DFT results

Crystal, Symmetry, System, Theory, Remark, Result
In6SnBi, P4/mmm, -, r2SCAN, elastically unstable, single-crystal elastic constant C11 67.7 GPa; single-crystal elastic constant C12 24.8 GPa; single-crystal elastic constant C13 35.7 GPa; single-crystal elastic constant C33 42.2 GPa; single-crystal elastic constant C44 -1.5 GPa; single-crystal elastic constant C66 1.8 GPa
monoclinic CrSc₂Tl₃S₆, C2/m, -, r2SCAN, -, first-neighbor distance r(Cr–S) 2.47 Å; first-neighbor distance r(Sc–S) 2.59 Å; first-neighbor distance r(Tl–S) 3.17 Å
triclinic C₁₄H₁₄Sn, P1̄, 119Sn Mössbauer spectrum, r2SCAN+rVV10, -, isomer shift at Sn nuclei (CaSnO₃ or SnO₂ standard) 1.23 mm/s; tin quadrupole splitting Δ -0.68 mm/s; EFG tensor eigenvalue V_zz for Sn 7.90 ×10²¹ V/m²; EFG asymmetry (Sn) 0.51
monoclinic NiFe₆Y₄Si₉, C2, -, r2SCAN, the magnetic order is undecided, maximum atomic magnetic moment μ_max 2.28 Bohr magnetons; μ_0M 0.00 T; Fermi-level spin polarization magnitude 0.00 %